Au₄Ti₃ (I4/mmm, #139) by DFT-r2SCAN => B0 160 GPa
Li2ZnSiO4 (P21/c) by DFT-r2SCAN => B0 99 GPa
O₄Ra₃S₂Sr₃ (P1̄, #2) by PET-MAD-S 1.6+D3(BJ) (machine-learned potential) => B0 39 GPa
Al₄IrLu₂Ni (C2/m, #12), periodic 2/2 multilayer by MACE-MPA-0 (machine-learned potential) => B0 105 GPa
Bi₃NbO₃₆Ta₁₂ (P1, #1) by DFT-r2SCAN => B0 90 GPa
Au₂Cd₂La (I4/mmm, #139), with the lattice vectors of LaAu₂Zn₂ by DFT-HSE06 => B0 130 GPa
BaF₇NaZr (Pnma, #62) by DFT-r2SCAN => B0 53 GPa
Cu₃V (Pm3̄m, #221) by MACE-MPA-0 (machine-learned potential) => B0 124 GPa
BaLaSn (I4/mmm, #139) by DFT-r2SCAN => B0 30 GPa
Ir₂K₆O₉ (Cmcm, #63) by DFT-r2SCAN => B0 36 GPa
Ba₂MgRh₄Sb₃ (P4̄m2, #115) by DFT-r2SCAN => B0 90 GPa
MnC₆O₆N₂H₆S₂F₆ (P1̄, #2) by r2SCAN+U+rVV10 => B0 13 GPa
Cs₄FeO₆Sb (Amm2, #38) by r2SCAN+U => B0 47 GPa
BaYAuTe3 (Cmcm) by r2SCAN+rVV10 => B0 43 GPa
C₅H₁₄AsF₃O₂P₂ (P1̄, #2) by r2SCAN+rVV10 => B0 16 GPa
FeHfSi (Pnma, #62) by DFT-r2SCAN => B0 165 GPa